DFT results

NaSr3Hf2Ta3N10 (C2) | r2SCAN | unit cell volume (Z = 2) 526.7 Å³
Ga₂AlCd₃Ir₆ (Cmmm, no. 65) | PET-OMat-S (machine-learned potential) | unit cell volume (24 atoms) 373.7 Å³
Ba3HfZrTiO9 (P3m1) | PBEsol | unit cell volume 206.8 Å³ | number of formula units Z 1
Sc₃B₄S (P6̄m2, no. 187) | r2SCAN | unit cell volume (8 atoms) 94.40 Å³
Sn₂TiO₆ (P4₂/mnm, no. 136) | PBE | unit cell volume (Z = 2) 214.9 Å³ | volume per atom 11.94 Å³
Y₄SiO₈ (C2/m, no. 12) | r2SCAN | unit cell volume (Z = 2) 355.3 Å³
RhPtInSb (Pmn21) | r²SCAN+rVV10 | unit cell volume (Z = 2) 151.9 Å³
B2 InTe | PET-MAD-S 1.6 (machine-learned potential) | unit cell volume (Z = 1) 56.92 Å³ | volume per atom 28.46 Å³
Ga₂Pt₂CaSr (P3̄m1, no. 164) | r²SCAN+SOC | unit cell volume 133.7 Å³ | number of formula units Z 1 | volume per atom 22.29 Å³
AuAg₃Ta₄Zr₄ (I4mm, no. 107) | r2SCAN | unit cell volume 460.0 Å³ | number of atoms in the cell 24
Sn₃C₂Ge (I4̄m2, no. 119) | PET-MAD-S 1.6 (machine-learned potential) | unit cell volume 235.4 Å³ | number of atoms in the cell 12
Zr₃YN₅ (Cm, no. 8) | r2SCAN | unit cell volume (18 atoms) 250.6 Å³